{"formula": "ordered Cd0.25Hg0.75S0.25Te0.75", "sg": "Amm2, #38", "xc": "PET-OMAD-S (machine-learned potential)", "unit cell volume [Å³]": 512.6, "number of atoms in the cell": 16}
{"formula": "CoMnS3", "sg": "P2_1/m, #11", "xc": "r2SCAN", "remark": "doubtful", "volume of the unit cell (Z = 2) [Å³]": 163.4}
{"formula": "2H delafossite AgInO2", "xc": "r2SCAN", "cell volume [Å³]": 118.0, "number of formula units Z": 2, "volume per atom [Å³]": 14.75}
{"formula": "AlGa3P4", "sg": "P-43m", "xc": "GFN1-xTB (tight binding)", "unit cell volume [Å³]": 177.7, "number of formula units Z": 1, "volume per atom [Å³]": 22.21}
{"formula": "Hf2ZrSn3N8", "sg": "P1, #1", "xc": "MACE-MPA-0 (machine-learned potential)", "cell volume V (Z = 1) [Å³]": 217.5, "volume per atom [Å³]": 15.54}
{"formula": "SnSiO4", "sg": "Cmmm, #65", "xc": "PBEsol+D3(BJ)", "cell volume V [Å³]": 120.1, "number of formula units Z": 2}
{"formula": "Pt2GaGe", "sg": "Pmc21", "xc": "r2SCAN", "unit cell volume [Å³]": 129.3, "number of formula units Z": 2}
{"formula": "Ge4SbTe4", "sg": "P3m1, #156", "xc": "r2SCAN+rVV10", "unit-cell volume (18 atoms) [Å³]": 497.0}
{"formula": "3R-MoSe2", "sg": "R3m, #160", "xc": "PET-OMAD-S+D3(BJ) (machine-learned potential)", "cell volume (hexagonal axes, Z = 3) [Å³]": 167.3}
{"formula": "Sc2TlC", "sg": "P6_3/mmc, #194", "xc": "r2SCAN", "unit cell volume (16 atoms) [Å³]": 298.2}
{"formula": "GeTe", "sg": "P4/m, #83", "xc": "r2SCAN", "volume of the conventional unit cell (Z = 8) [Å³]": 520.9}
{"formula": "Ag", "xc": "revPBE", "volume of the unit cell [Å³]": 73.64, "number of atoms in the cell": 4, "volume per atom [Å³]": 18.41}
{"formula": "CdHg4S5", "sg": "I-4", "xc": "r2SCAN", "conventional cell volume (20 atoms) [Å³]": 520.4}
{"formula": "ordered GaSe0.25S0.75", "sg": "Cm, #8", "xc": "r2SCAN+D3(BJ)", "unit cell volume [Å³]": 356.4, "number of atoms in the cell": 16, "volume per atom [Å³]": 22.28}
{"formula": "TaV2 Laves phase", "sg": "Fd-3m, #227", "xc": "PET-MAD-S 1.6 (machine-learned potential)", "unit-cell volume [Å³]": 357.9, "number of atoms in the cell": 24, "volume per atom [Å³]": 14.91}
{"formula": "Dy2MgO2Cl4", "sg": "P-3m1, #164", "xc": "r2SCAN+rVV10", "unit cell volume [Å³]": 182.3, "number of atoms in the cell": 9}
{"formula": "Ca3NiN", "sg": "Cmcm, #63", "xc": "r2SCAN", "volume of the unit cell (20 atoms) [Å³]": 420.0}
{"formula": "Rh5Ga3", "sg": "Pbam", "xc": "PBE", "unit cell volume [Å³]": 225.9, "number of atoms in the cell": 16, "volume per atom [Å³]": 14.12}
{"formula": "ordered RbO4I0.5Br0.5", "sg": "I-4m2, #119", "xc": "LDA", "unit cell volume [Å³]": 409.3, "number of atoms in the cell": 24, "volume per atom [Å³]": 17.05}
{"formula": "BaCu2P2", "sg": "I4/mmm, #139", "xc": "PET-OMat-S (machine-learned potential)", "unit cell volume [Å³]": 193.5, "number of atoms in the cell": 10, "volume per atom [Å³]": 19.35}
{"formula": "HfRhSn", "sg": "P-62c", "xc": "r2SCAN", "cell volume (Z = 6) [Å³]": 335.0, "volume per atom [Å³]": 18.61}
{"formula": "KCoO2", "sg": "P4/nmm, #129", "xc": "r2SCAN+U", "unit-cell volume [Å³]": 114.2, "number of formula units Z": 2}
{"formula": "BiPd", "sg": "P6_3/mmc, #194", "xc": "PW91", "unit cell volume [Å³]": 94.45, "number of atoms in the cell": 4}
{"formula": "RuRh2Al3", "sg": "P4/mmm, #123", "xc": "PBEsol", "volume of the conventional unit cell [Å³]": 78.76, "number of atoms in the cell": 6}
{"formula": "NiRh3B2", "sg": "C2/m, #12", "xc": "r2SCAN", "unit cell volume (24 atoms) [Å³]": 270.5, "volume per atom [Å³]": 11.27}
{"formula": "ZrCo2Ni4", "sg": "I4/mmm, #139", "xc": "r2SCAN", "unit-cell volume (14 atoms) [Å³]": 169.5}
{"formula": "ScLiTe2", "sg": "R3m", "xc": "r2SCAN", "unit cell volume (hexagonal axes, Z = 3) [Å³]": 345.8, "volume per atom [Å³]": 28.82}
{"formula": "BaNiP2", "sg": "Pmma, #51", "xc": "r2SCAN", "volume of the unit cell (Z = 2) [Å³]": 191.8}
{"formula": "Hf2ZrTi3N6", "sg": "C2/m, #12", "xc": "TM", "unit-cell volume (24 atoms) [Å³]": 255.1}
{"formula": "Mg2Y3Sn", "sg": "P-3m1", "xc": "r2SCAN", "volume of the conventional unit cell [Å³]": 160.5, "number of atoms in the cell": 6}
{"formula": "ZrGeO4", "sg": "Cmmm", "xc": "MACE-MPA-0 (machine-learned potential)", "unit cell volume (Z = 2) [Å³]": 138.4}
{"formula": "Sc4ZrN4", "sg": "C2/m", "xc": "revTPSS", "unit cell volume [Å³]": 233.1, "number of atoms in the cell": 18}